compound, space group, case, theory, remark, result, observed
cubic Ru₆Gd₄O₁₉, I23, -, DFT-r2SCAN, -, ρ 7.55 g/cm^3, -
monoclinic FeV₄, C2/m, -, DFT-r2SCAN, -, ρ 6.80 g/cm^3, -
trigonal Hf₃AsN₃, P3̄1m, -, DFT-r2SCAN, -, ρ 9.74 g/cm^3; cohesive energy E_c 6.75 eV atom⁻¹; density of states at the Fermi level 0.21 per eV per atom, -
Ca2AlNbO6, P21/c, -, DFT-r2SCAN, -, ρ 4.44 g/cm^3; energy relative to competing phases -26 meV atom⁻¹; cohesive energy E_c 6.41 eV atom⁻¹, -
orthorhombic LiNaCs₂TeSe, I2₁2₁2₁, -, DFT-r2SCAN, -, ρ 3.954 g/cm^3; avg. NN distance r_NN 3.178 angstrom; unit cell dimension a 7.144 angstrom; b-axis length 7.187 angstrom; c-axis length 16.43 angstrom; Te–neighbour distance averaged over the 4 closest atoms 3.048 angstrom, -
amorphous Co79B21, -, -, DFT-r2SCAN, a learned potential made the glass, mass density 8.36 g/cm^3, -
monoclinic BiAgO₂, P2₁/m, -, DFT-r2SCAN, -, ρ 8.09 g/cm^3; energy relative to competing phases 13 meV atom⁻¹; cohesive energy E_c 3.56 eV atom⁻¹, -
melt-quenched amorphous boron aluminum silicon calcium oxynitride (B₀.₄₂Al₀.₂₈Si₀.₁₆Ca₀.₁₄O₁.₂₇₄N₀.₁₅₇), -, -, r²SCAN+rVV10, a learned potential made the glass, mass density 2.496 g/cm^3; elastic modulus (E) 71.678 GPa; mean cation coordination number 3.979; average bond length 1.784 angstrom; energy of formation ΔE_f -2.716 eV atom⁻¹, -
rhombohedral PaNdO₄, R3̄m, -, r²SCANh, -, ρ 8.89 g/cm^3; energy relative to competing phases -190 meV atom⁻¹, -
BeAs2O6, C2/c, -, r²SCAN+rVV10, -, ρ 3.65 g/cm^3; energy relative to competing phases 43 meV atom⁻¹; cohesive energy E_c 4.61 eV atom⁻¹, -
trigonal TiSeS, P3̄m1, -, r²SCAN+rVV10, -, ρ 4.24 g/cm^3; energy relative to competing phases -2 meV atom⁻¹; cohesive energy E_c 4.98 eV atom⁻¹; density of states at the Fermi level 0.12 per eV per atom, -
tetragonal SnCdZn₂Pd₄, P4/mmm, -, DFT-r2SCAN, -, ρ 10.39 g/cm^3; avg. NN distance r_NN 2.723 angstrom; unit cell dimension a 4.421 angstrom; c-axis length 6.439 angstrom; avg. NN distance at the Cd site (8 neighbors) 2.759 angstrom, -
trigonal BaSiTeO₆, P312, -, DFT-r2SCAN, -, ρ 5.14 g/cm^3; energy relative to competing phases 18 meV atom⁻¹; cohesive energy E_c 5.18 eV atom⁻¹, -
melt-quenched amorphous Si₀.₆₃Al₀.₂₁Ta₀.₁₆Ox, -, -, a learned potential, -, mass density 3.048 g/cm^3; atomic number density ρ_0 65.065 atoms/nm³; mean cation coordination number 4.168, -
AgGaI4, I-4, -, DFT-r2SCAN, -, ρ 4.60 g/cm^3; energy relative to competing phases -33 meV atom⁻¹; cohesive energy E_c 2.31 eV atom⁻¹, -
CsTmCdTe3, Cmcm, -, r²SCAN+rVV10, -, ρ 6.08 g/cm^3; energy relative to competing phases -17 meV atom⁻¹, "density = 6.036 g/cm³ (orthorhombic, calculated from X-ray cell)"
tetragonal GaMn₂SrGe, I4mm, -, DFT-r2SCAN, -, ρ 5.49 g/cm^3; energy relative to competing phases 36 meV atom⁻¹; cohesive energy E_c 3.41 eV atom⁻¹; density of states at the Fermi level 0.44 per eV per atom, -
NiB3, Imma, -, DFT-r2SCAN, -, ρ 4.74 g/cm^3; energy relative to competing phases 339 meV atom⁻¹; cohesive energy E_c 5.59 eV atom⁻¹; density of states at the Fermi level 0.38 per eV per atom, -
melt-quenched amorphous Ti₀.₅₆Zr₀.₃₅Al₀.₀₉Ox, -, -, r²SCAN+rVV10, a learned potential made the glass, mass density 4.47 g/cm^3, -
tetragonal Sn₂Ag₂Ca, I4/mmm, -, DFT-r2SCAN, -, ρ 6.69 g/cm^3, -
tetragonal NbTiScO₆, P4̄2₁m, spin-restricted, DFT-r2SCAN, -, ρ 4.58 g/cm^3; cohesive energy E_c 6.89 eV atom⁻¹, -
triclinic TaInF₆, P1, -, DFT-r2SCAN, -, ρ 5.21 g/cm^3, -
amorphous Ge18Se29Te27S26, -, -, r²SCAN+rVV10, a learned potential made the glass, mass density 4.20 g/cm^3, -
amorphous Ge25Sb15Se60, -, -, r²SCAN+rVV10, a learned potential made the glass, mass density 4.66 g/cm^3, -